DFT results

Compound  Space group  Functional  Remark  Result
MgZnCl₄  P2/m  PBE+D3(BJ)  -  conventional cell volume (6 atoms) 129.5 Å³; volume per atom 21.59 Å³
MgCdSi₂P₄  I4̄  hybrid DFT (HSE06)  -  conventional cell volume (16 atoms) 336.3 Å³
CsGeSbI₆  P312  DFT (r2SCAN)  -  conventional cell volume (Z = 1) 456.2 Å³; volume per atom 50.69 Å³
Ti₂AlC MAX phase  -  DFT (PBEsol)  -  conventional cell volume (8 atoms) 109.0 Å³
Eu2RhCuIn4  Amm2  DFT (r2SCAN)  -  conventional cell volume (Z = 2) 367.0 Å³; volume per atom 22.94 Å³
Mg₂HgZnSeTe₃  Amm2  DFT (PBEsol)  -  conventional cell volume (32 atoms) 975.6 Å³
Li₄TaNb₃O₁₂  R3  DFT (PBEsol)  -  conventional cell volume (hexagonal axes) 630.4 Å³; number of formula units Z 3
Na₂ZnO₂  P2₁/c  DFT (r2SCAN)  -  conventional cell volume (Z = 4) 258.8 Å³
Lu₂HgTe₄  P2/m  r²SCAN+rVV10  -  conventional cell volume (Z = 1) 235.6 Å³; volume per atom 33.66 Å³
Ir₂CuAl  Fm3̄m  DFT (r2SCAN)  -  conventional cell volume 210.6 Å³; number of atoms in the cell 16; volume per atom 13.16 Å³
Nb2C  P-3m1  DFT (PBEsol)  -  conventional cell volume (3 atoms) 41.38 Å³; volume per atom 13.79 Å³
YNiSi₂  Amm2  DFT (r2SCAN)  -  conventional cell volume (Z = 2) 152.9 Å³
NbRu₂Al  P4/mmm  PET-MAD-S 1.6 (machine-learned potential)  -  conventional cell volume (Z = 1) 58.86 Å³
SrO2  I4/mmm  DFT (PBEsol)  -  conventional cell volume 82.33 Å³; number of formula units Z 2; volume per atom 13.72 Å³
C₈H₆N₆NiZn  C2/c  r²SCAN+rVV10  -  conventional cell volume 1137 Å³; number of formula units Z 4; volume per atom 12.92 Å³
Y₅Pb₃  P6₃/mcm  r²SCAN+rVV10  -  conventional cell volume 464.5 Å³; number of atoms in the cell 16; volume per atom 29.03 Å³
KAlPH  P3m1  DFT (r2SCAN)  -  conventional cell volume 80.64 Å³; number of formula units Z 1; volume per atom 20.16 Å³
NaCl-type ZnSe  -  DFT (r2SCAN)  -  conventional cell volume 150.3 Å³; number of formula units Z 4
Li₄Co₂Al₅  Cmcm  DFT (r2SCAN)  -  conventional cell volume 593.6 Å³; number of formula units Z 4
Sr₄Ca₄Mn₇TiO₂₄  Cm  r²SCAN+U  -  conventional cell volume 862.4 Å³; number of formula units Z 2; volume per atom 10.78 Å³
scheelite-type HfGeO₄  -  r²SCAN0  -  conventional cell volume (Z = 4) 243.6 Å³
alpha-NbO2  I41/a  r²SCANh  -  conventional cell volume 1120 Å³; number of formula units Z 32
Sr₂AlGaP₄O₁₆  C2/m  SevenNet-0 (machine-learned potential)  -  conventional cell volume 630.8 Å³; number of atoms in the cell 48
CrFeCoB₄  Imm2  DFT (PBE)  -  conventional cell volume (14 atoms) 107.7 Å³
Ta2MoN3  P-6  PET-OMat-S (machine-learned potential)  -  conventional cell volume (6 atoms) 67.88 Å³
SnCdSe2  R3m  DFT (LDA)  -  conventional cell volume (hexagonal axes) 381.2 Å³; number of formula units Z 3; volume per atom 31.77 Å³
LaZn2In  Cmcm  DFT (r2SCAN)  -  conventional cell volume 355.8 Å³; number of atoms in the cell 16
SrCdIn  P6₃/mmc  DFT (r2SCAN)  -  conventional cell volume 177.4 Å³; number of atoms in the cell 6
LiTlO2  R-3m  r²SCAN+rVV10  -  conventional cell volume (hexagonal axes, Z = 3) 140.6 Å³; volume per atom 11.72 Å³
KBiO₃  R3̄  DFT (PBE)  -  conventional cell volume (hexagonal axes) 537.6 Å³; number of formula units Z 6
PbMg₃S₂Se₂  Cmmm  PET-OMat-S (machine-learned potential)  -  conventional cell volume 351.1 Å³; number of atoms in the cell 16
Ti₈Fe₆IrRh  I4/mmm  DFT (r2SCAN)  doubtful  conventional cell volume (32 atoms) 434.9 Å³